First-principles data

Crystal & Symmetry & Functional & Remark & Result \\
\hline
Ti6NbIr5 & Cmmm & DFT (r2SCAN) & - & resistivity–mean free path product along the worst axis 22.3 ×10⁻¹⁶ Ω m² \\
As$_2$CuO$_6$ & No. 12 & DFT (r2SCAN) & without LO-TO splitting & highest phonon wavenumber at q = 0 (without LO–TO splitting) 764 cm-1 \\
HgO$_2$Zn & No. 122 & DFT (r2SCAN) & - & g(E$_F$) 0.017 per eV per atom \\
AcDy$_2$Na$_3$Te$_6$ & No. 12 & r2SCAN+rVV10 & - & Dy–Te nearest-neighbor distance 3.09 Å; Na–Te nearest-neighbor distance 3.13 Å; Ac–Te nearest-neighbor distance 3.28 Å \\